Simulation summary

According to r2SCAN+rVV10, chalcopyrite CdSnSb2 has a volume of the conventional unit cell of 550.4 Å³ and a number of atoms in the cell of 16.

At the BEEF-vdW level, ZnO in P3m1 shows a volume of the conventional unit cell (Z = 6) of 151.1 Å³ and a volume per atom of 12.59 Å³.